Simulation summary

| Compound | Symmetry | Method | Lattice thermal conductivity at 300 K from the Slack model [W/mK] |
|---|---|---|---|
| K2Al2Sb2O7 | R-3m | Slack's formula on r2SCAN's elastic constants | 1.5 |